Simulation summary

Calculations on cubic CaO₃Ti with PBEsol yield a volume of the unit cell (5 atoms) of 57.01 Å³.